- ordered Hg0.8Zn0.2S (space group I-4m2), +0.5% uniaxial strain along [100]: DFT-PBEsol lowest optical phonon at the zone centre (negative if imaginary) 21.74 cm⁻¹
- FeRuPt6 (space group C2/m): DFT-r2SCAN states at Fermi level with spin-orbit coupling 0.88 per eV per atom, cohesive energy with spin-orbit coupling 5.30 eV/atom
- Y6CuAl5 (space group Cmmm): DFT-r2SCAN nearest neighbours (Y–Cu) 3.05 Å, nearest neighbours (Y–Al) 3.08 Å
- C32H26CoF6N2O6 (space group P-1): r2SCAN+rVV10 electron density of states mass 8.1 m_e, effective density of conduction states at 300 K 5.8e+20 per cm³, distance to the next conduction band of its spin 0.11 eV, distance to the conduction bottom of the other spin 0.17 eV, hole density of states mass 13 m_e, effective density of valence states at 300 K 1.2e+21 per cm³